{"formula": "spinel ZnFe2O4", "sg": "Fd-3m", "xc": "HSE06 hybrid DFT", "magnetic moment [μB per formula unit]": 10.00}
{"formula": "BaSiC", "sg": "F-43m", "xc": "r2SCAN meta-GGA", "magnetic moment [μB/formula unit]": 0.50}
{"formula": "TiSiGeNbO8", "sg": "I-4m2", "xc": "r2SCAN meta-GGA", "remark": "another spin order may be lower", "magnetic moment per formula unit [μB]": 1.00}
{"formula": "La5AuZn2", "sg": "I4/mcm", "xc": "r2SCAN meta-GGA", "magnetic moment per formula unit [μB]": 0.00}
{"formula": "Sn2Te3", "sg": "R-3m", "xc": "r2SCAN meta-GGA", "total spin moment [μB/formula unit]": 0.00}
{"formula": "VMn4P4", "sg": "I4/m", "xc": "DFT (PBEsol)", "net moment [μB/formula unit]": 0.00}
{"formula": "Rb2Se2S", "sg": "Cmc21", "xc": "r²SCAN+rVV10", "magnetic moment [μB per formula unit]": 0.00}
{"formula": "NiPt12Cu3", "sg": "P4/mmm", "xc": "r2SCAN meta-GGA", "total magnetic moment [μB/formula unit]": 0.00}
{"formula": "CoFe", "sg": "Pm-3m", "xc": "r2SCAN meta-GGA", "total magnetic moment per formula unit [μB]": 4.83}
{"formula": "1T-ZrTe2", "xc": "optB86b-vdW", "magnetic moment [μB per formula unit]": 0.00}
{"formula": "Ba2Ni2GeP", "sg": "Cmc21", "xc": "r2SCAN meta-GGA", "magnetic moment per formula unit [μB]": 0.00}
{"formula": "Zn15Ti16SnO48", "sg": "R3", "xc": "r²SCANh", "remark": "the magnetic order is undecided", "total magnetic moment per formula unit [μB]": 2.00}
{"formula": "Pb4TeBr6", "sg": "Imm2", "xc": "r²SCAN+rVV10", "net magnetic moment [μB per formula unit]": 0.00}
{"formula": "LiZnC", "sg": "P-3m1", "xc": "r2SCAN meta-GGA", "net magnetic moment [μB/formula unit]": 0.00}
{"formula": "NiTa2F12", "sg": "P-1", "xc": "MS-PBEl", "net magnetisation per formula unit [μ_B]": 2.00}
{"formula": "VP2O7", "sg": "C2/c", "xc": "r²SCAN+U", "remark": "the magnetic order is undecided", "magnetic moment [μB/formula unit]": 0.00}
{"formula": "NdGeBi", "sg": "Cmcm", "xc": "PBEsol+SOC", "remark": "another spin order may be lower", "net magnetic moment [μB per formula unit]": 3.28}
{"formula": "Ti12MoSn3", "sg": "Pmmm", "xc": "r2SCAN meta-GGA", "net magnetisation per formula unit [μ_B]": 0.00}
{"formula": "Sr2SnMnO6", "sg": "P4/mmm", "xc": "DFT (PBE)", "remark": "not the ground state", "magnetic moment per formula unit [μB]": 3.02}
{"formula": "UGa", "sg": "P-6m2", "xc": "r2SCAN meta-GGA", "remark": "doubtful; another spin order may be lower", "total magnetization [μB per formula unit]": 2.07}
{"formula": "Ta3Co20B6", "sg": "Fm-3m", "xc": "r2SCAN meta-GGA", "magnetic moment per formula unit [μB]": 22.9}
{"formula": "CrVO3", "sg": "P1", "xc": "r²SCAN+U", "net magnetic moment [μB/formula unit]": 0.00}
{"formula": "Ti2Ag4Ni2B", "sg": "I4/mmm", "xc": "HISS", "remark": "another spin order may be lower", "net magnetic moment [μB/formula unit]": 4.23}
{"formula": "Tb2(AsO4)(PO4)", "sg": "Pc", "xc": "r2SCAN meta-GGA", "remark": "4f moments left out", "net moment [μB/formula unit]": 0.00}
{"formula": "NiTi(PO4)2", "sg": "R3", "xc": "r²SCAN+U", "magnetic moment [μB per formula unit]": 0.00}
{"formula": "BiMn2O6", "sg": "P-31m", "xc": "r2SCAN meta-GGA", "net magnetic moment [μB/formula unit]": 5.24}
{"formula": "WMnRh6", "sg": "P4/mmm", "xc": "r2SCAN meta-GGA", "magnetic moment per formula unit [μB]": 3.78}
{"formula": "Na2Fe(O2)(PO4)", "sg": "P-1", "xc": "r²SCAN+U", "magnetic moment [μB per formula unit]": 0.00}
{"formula": "Ti2VO5", "sg": "Cmcm", "xc": "r²SCAN+U", "net moment per formula unit [μB]": 3.00}
{"formula": "Hf2Ni2Sn", "sg": "P42/mnm", "xc": "r2SCAN meta-GGA", "total magnetization [μB per formula unit]": 0.00}
{"formula": "GdCr2Cu4Ge6", "sg": "Cmm2", "xc": "PBE+U", "remark": "another spin order may be lower", "total spin moment [μB/formula unit]": 6.75}
{"formula": "MnRh", "sg": "Pm-3m", "xc": "r2SCAN meta-GGA", "remark": "the magnetic order is undecided", "total magnetic moment [μB/formula unit]": 0.00}